Simulation summary

crystal & symmetry & system & method & Seebeck coefficient at 600 K and a hole concentration of 10¹⁹ cm⁻³ in the constant relaxation time approximation [μV/K] & conductivity effective mass m*c for 10¹⁹ cm⁻³ p-type doping at 600 K [mₑ] & hole Fermi-surface complexity factor (carrier density 10¹⁹ cm⁻³, T = 600 K) & p-type PF_max (600 K, τ = 10 fs) [μW/(cm K²)] & best-axis power factor S²σ at optimal hole doping at 600 K for a relaxation time of 10 fs [μW/(cm K²)] & peak σS² along the most favourable axis relative to σS² along the least favourable axis at equal p-type doping (600 K) \\
\hline
orthorhombic BaIn2Sb4 & Pnma & temperature: 600, bands: hse06, doping: 19 & Boltzmann transport at a constant relaxation time (r2SCAN's bands fitted to HSE06's, with spin-orbit coupling) & 264 & 0.55 & 0.6 & 6.5 & 20.8 & 25.9 \\